First-principles data

Y2ScAg3 (P4/mmm)
functional: DFT-r2SCAN
yttrium 4d density of states at the Fermi energy per eV per yttrium atom: 0.78
scandium 3d density of states at the Fermi energy per eV per scandium atom: 0.89
silver 4d density of states at the Fermi energy per eV per silver atom: 0.057

SrCuNiF6 (C2)
functional: r2SCAN+U
calculated electronic band gap: 2.75 eV

MnGa2In6 (P-62m)
functional: DFT-r2SCAN
remark: without LO-TO splitting
highest-frequency Γ mode without LO–TO splitting: 160 cm-1

Ni3Rh2B2 (C2/m)
functional: DFT-r2SCAN
principal EFG component V_zz at the Rh site: 0.77 ×10²¹ V/m²
rhodium electric field gradient (EFG) asymmetry parameter: 0.65
principal EFG component V_zz at the B site: 0.45 ×10²¹ V/m²
boron electric field gradient (EFG) asymmetry parameter: 0.56
absolute value of the nuclear quadrupole coupling constant of boron: 0.439 MHz
position of the highest-frequency peak in the boron NQR spectrum: 0.231 MHz

Mg2AlCr3O6(CO3)2 (R3)
functional: DFT-r2SCAN
mass density: 3.87 g/cm^3
cohesive energy E_c: 5.65 eV atom⁻¹

In4SnSe8 (R3m), absolute temperature 600 K
functional: r2SCAN+rVV10
κ_L: 0.87 W/(m·K)
lattice thermal conductivity κ_l in the absence of isotopic disorder: 0.87 W/(m·K)
lattice thermal conductivity at a grain size of 100 nm: 0.67 W/(m·K)
lattice thermal diffusivity: 0.57 mm²/s
volumetric heat capacity at constant volume: 1.53 MJ/(m³ K)
heat-capacity-weighted anharmonic phonon linewidth as a percentage of frequency: 7.4

Sr4GaRuO8 (Cmmm)
functional: r2SCAN shifted to the HSE06 gap
long-wavelength limit of the optical refractive index n_∞: 2.12
high-frequency dielectric constant ε_∞: 4.51
real part of the complex refractive index at 589 nm: 2.24
birefringence Δn at long wavelengths: 0.051
double refraction for 589 nm light: 0.097
Abbe number: 9.5

Pd9Bi2Te (P4/mmm)
functional: DFT-r2SCAN
average imaginary part of the interband relative permittivity (800–2500 nm): 31

La2(CN2)3 (C2/m)
functional: DFT-r2SCAN
elastic stiffness C46: -0.3 GPa

Y3Ag2Al7 (R-3m)
functional: DFT-r2SCAN
root-mean-square displacement of Y along one axis at 298 K: 0.078 Å
root-mean-square displacement of Ag along one axis at 298 K: 0.091 Å
root-mean-square displacement of Al along one axis at 298 K: 0.082 Å

SrLa3SbSe4 (Pnma)
functional: DFT-r2SCAN
formation energy from the elements: -2.07 eV atom⁻¹

Ti3Ir2Pt (P4/mmm)
functional: DFT-r2SCAN
total DOS at the Fermi energy calculated with SOC: 0.72 per eV per atom
cohesive energy per atom with spin-orbit coupling (SOC): 6.25 eV atom⁻¹